According to r2SCAN+rVV10, Zr₃NbTe₈ in R3̄m has a hull distance of 44 meV per atom, a cohesive energy of 4.61 eV per atom, a N(E_F) of 0.37 per eV per atom, an unenhanced Sommerfeld coefficient γ of 10.6 mJ/(mol K²), a ρ of 6.26 g cm⁻³ and an E_form (SOC) of -0.880 eV per atom.